Calculated properties

| compound | space group | method | remark | result |
|---|---|---|---|---|
| Ba2RuSnO6 | Fm-3m | HSE06 | other calculations of this phase find no net moment | magnetic moment 2.05 μB/formula unit |
| titanium ruthenium oxide (TiRuO4) | #65 | r2SCAN | - | total magnetic moment 0.00 μB per formula unit |
| hafnium niobium silicide (HfNb2Si) | #82 | r2SCAN | - | total spin moment 0.00 μB per formula unit |
| Ge23Si4 | Fd-3m | r2SCAN+rVV10 | - | magnetic moment 0.00 μB per formula unit |